First-principles data

When GeIn₂Sb₂Te₇ [P3m1] is calculated with DFT (LDA), the conventional cell volume (Z = 1) is 354.6 Å³ and the volume per atom is 29.55 Å³.
We ran r2SCAN+rVV10 on AgIn₄Li₃S₄Se₄ [R3m] and found that its conventional cell volume (hexagonal axes) is 967.2 Å³, its number of formula units Z is 3 and its volume per atom is 20.15 Å³.
We ran DFT-r2SCAN on Cr3Si-type Nb₃Rh and found that its conventional cell volume is 136.5 Å³, its number of atoms in the cell is 8 and its volume per atom is 17.06 Å³.
When the silver scandium selenide AgScSe₂ [I-42d] is calculated with HISS, the conventional cell volume (16 atoms) is 445.5 Å³.
We ran DFT-r2SCAN on intermetallic Y₆NiAl₂ [Cm] and found that its conventional cell volume is 958.3 Å³ and its number of atoms in the cell is 36.
We ran DFT-PBEsol on CoGe₂NiSi₂ [R-3m] and found that its conventional cell volume (hexagonal axes, Z = 3) is 246.5 Å³.
We ran r2SCAN+D3(BJ) on Hg2SSe [I-42d] and found that its conventional cell volume is 436.6 Å³ and its number of formula units Z is 4.
We ran DFT-PBEsol on CaHfN2 [R-3m] and found that its conventional cell volume (hexagonal axes, Z = 3) is 153.1 Å³.
We ran PBEsol+D3 on CN [Pnnm] and found that its conventional cell volume (8 atoms) is 48.67 Å³ and its volume per atom is 6.084 Å³.
We ran MACE-MPA-0 (machine-learned potential) on MnPt2Ni5 [Cmmm] and found that its conventional cell volume (Z = 2) is 200.9 Å³.
We ran r2SCAN+rVV10 on the barium platinum telluride Ba₈PtTe₅ [R-3m] and found that its conventional cell volume (hexagonal axes) is 1931 Å³ and its number of formula units Z is 3.
We ran r2SCAN+rVV10 on N₂SeTi₂ [Immm] and found that its conventional cell volume (Z = 2) is 145.5 Å³.
We ran PBEsol+D3 on BiI₂PSe₂ [Pm] and found that its conventional cell volume is 180.7 Å³ and its number of atoms in the cell is 6.
When intermetallic HfRhAu₂ [Pmmn] is calculated with DFT-r2SCAN, the conventional cell volume (8 atoms) is 134.8 Å³ and the volume per atom is 16.85 Å³.
When NbO2 [C2/m] is calculated with DFT-PBE, the conventional cell volume is 330.3 Å³ and the number of atoms in the cell is 24.
When BGa₃N₃P [P3m1] is calculated with DFT-HSE06, the conventional cell volume is 92.50 Å³ and the number of formula units Z is 1.